r²SCAN predicts that InY3N (No. 63) has a volume of the unit cell of 458.8 Å³ and a number of atoms in the cell of 20.
MACE-MPA-0 (machine-learned potential) predicts that CoMoTiHf (No. 216) has a volume of the unit cell (Z = 4) of 250.4 Å³ and a volume per atom of 15.65 Å³.
HSE gives BaSrPb2O6 (Imm2) a volume of the unit cell of 302.0 Å³ and a number of formula units Z of 2.
PET-MAD-S 1.6 (machine-learned potential) gives ZnMgO2 (No. 8) a volume of the unit cell of 188.8 Å³ and a number of formula units Z of 4.